First-principles data

Q: What does DFT (r2SCAN) give for KBiO2 (R-3m, rhombohedral)?
A: The total spin moment is 0.00 μB per formula unit.

Task: estimate the hybrid DFT (HSE06) result for Cr2O3 (R32).
Answer: total spin moment 0.00 μB per formula unit

Q: What does r2SCANh give for Tl4Sr8PdNb11O39F (P4, tetragonal)?
A: The total spin moment is 0.00 μB per formula unit.

Task: estimate the r2SCAN+U result for La4CoO8 (Cmmm, orthorhombic) (remark: the magnetic order is undecided).
Answer: total spin moment 1.00 μB per formula unit

Task: estimate the DFT (PBEsol) result for VAu4 (I4/m, tetragonal) (remark: not the ground state).
Answer: total spin moment 1.99 μB per formula unit

Task: estimate the r2SCAN+rVV10 result for Mg2TeSe (R3m, rhombohedral).
Answer: total spin moment 0.00 μB per formula unit

Q: What does DFT (PBEsol) give for Hf2VWMn4 (R-3m, rhombohedral)?
A: The total spin moment is 0.37 μB per formula unit.

Task: estimate the hybrid DFT (HSE06) result for AgAuCu2F12 (C2).
Answer: total spin moment 0.00 μB per formula unit

Task: estimate the r2SCAN+rVV10 result for lutetium tantalate (LuTaO4) (I41/a, tetragonal).
Answer: total spin moment 0.00 μB per formula unit

Task: estimate the r2SCAN+rVV10 result for Ba2Mg2CuP3 (P63/mmc, hexagonal).
Answer: total spin moment 0.00 μB per formula unit

Task: estimate the DFT (r2SCAN) result for CaYSe2 (P4/mmm, tetragonal).
Answer: total spin moment 0.00 μB per formula unit

Task: estimate the DFT (r2SCAN) result for YMn6Sn5Ge (P-6m2).
Answer: total spin moment 0.00 μB per formula unit

Task: estimate the DFT (r2SCAN) result for Co3Al2Si4 (P-3m1, trigonal).
Answer: total spin moment 0.00 μB per formula unit

Q: What does DFT (r2SCAN) give for EuFeGe3 (I4mm, tetragonal) (remark: another spin order may be lower)?
A: The total spin moment is 8.13 μB per formula unit.

Q: What does PBE+U give for Cr3Ag4CdO8 (R-3m, rhombohedral) (remark: another spin order may be lower)?
A: The total spin moment is 8.19 μB per formula unit.

Q: What does OFR2 give for NpAu2Si2 (I4/mmm) (remark: other calculations of this phase find no net moment)?
A: The total spin moment is 3.91 μB per formula unit.

Task: estimate the r2SCAN+rVV10 result for La4Cu6MnS10 (P-1, triclinic) (remark: in its own antiferromagnetic order).
Answer: total spin moment 0.00 μB per formula unit

Q: What does r2SCAN+U give for LiTl2MnF6 (I4/mmm, tetragonal)?
A: The total spin moment is 4.0 μB per formula unit.

Q: What does DFT (r2SCAN) give for BVO (BiVO4) (P21/m, monoclinic)?
A: The total spin moment is 0.00 μB per formula unit.

Task: estimate the r2SCAN+U result for CsPuHBr6 (P1, triclinic).
Answer: total spin moment 0.00 μB per formula unit

Task: estimate the DFT (LDA) result for TbRu2B2 (I4/mmm, tetragonal).
Answer: total spin moment 0.00 μB per formula unit

Q: What does DFT (r2SCAN) give for Bi6TiF22 (P-1, triclinic)?
A: The total spin moment is 0.00 μB per formula unit.

Q: What does hybrid DFT (HSE06) give for BaSrRuCdO6 (Cm, monoclinic) (remark: another spin order may be lower)?
A: The total spin moment is 2.0 μB per formula unit.

Q: What does DFT (r2SCAN) give for Fe2W2O9 (R-3c, rhombohedral)?
A: The total spin moment is 0.00 μB per formula unit.